Calculated properties

With r2SCAN meta-GGA, we obtain for FeS$_{6}$Ti$_{3}$ in P$\bar{3}$1c (remark: In frozen waves, with the same functional and other k-points, the mode nearest to the one at 73 cm⁻¹ lies at 84, so that frequency is doubtful; In frozen waves, with the same functional and other k-points, the mode nearest to the one at 102 cm⁻¹ lies at 116, so that frequency is doubtful) a highest mode slope of 2.5 cm-1/GPa, a highest mode Gruneisen parameter of 0.48, a least Gruneisen parameter of modes from 50 cm-1 of -0.8 and a bulk modulus of 71 GPa.

Calculations on CoLa$_{2}$O$_{6}$Zn in R$\bar{3}$ with r²SCAN+U yield a quadrupole coupling size (Zn) of 2.17 MHz, a highest NQR line (Zn) of 0.652 MHz, a field gradient Vzz (Co) of 14.2 ×10²¹ V/m², a field gradient's asymmetry (Co) of 0.00, a quadrupole coupling size (Co) of 144 MHz and a highest NQR line (Co) of 30.9 MHz.

Calculations on hole carriers in Na2Ti3O7-type lithium trititanate with r²SCAN with spin–orbit coupling (remark: The holes are so heavy that they may hop rather than move in bands, which the calculation assumes) yield a highest power factor over relaxation time (300 K) of 11 ×10¹⁰ W/(m K² s), a highest power factor over relaxation time (600 K) of 12 ×10¹⁰ W/(m K² s) and a highest power factor over relaxation time (900 K) of 13 ×10¹⁰ W/(m K² s).

With r²SCAN+rVV10, we obtain for CsCuPaTe4 in P21/m a quadrupole coupling size (Cu) of 17.3 MHz and a highest NQR line (Cu) of 8.88 MHz.

Calculations on Ca$_{2}$Cu$_{3}$Ge$_{4}$Zn in P$\bar{4}$m2 with r2SCAN meta-GGA yield an absorption of a small sphere in water (400 to 700 nm) of 20 μm²/μm³ and an absorption of a small sphere in water (700 to 1350 nm) of 7.2 μm²/μm³.

Calculations on AsBaSbZn$_{2}$ in P4/nmm with r2SCAN meta-GGA yield a calculated band gap of 0.00 eV.

With r2SCAN meta-GGA, we obtain for a neutral vacant P site (site 3 of 5) in AsGa$_{2}$In$_{4}$P$_{5}$ in Cm (36 atoms per supercell) a mean outward shift of the defect site's first shell of neighbours of -0.284 Å and a largest shift of a host atom of 0.595 Å.

With PBEsol+DMFT, we obtain for a Ni substitutional on Ag (site 1 of 3) in Ag$_{6}$NbTaTe$_{8}$ in P$\bar{4}$m2 (substituted fraction x = 1/12) a largest lasting moment of a d shell in the paramagnet of 0.777 μB and a largest instantaneous moment of a d shell of 1.725 μB.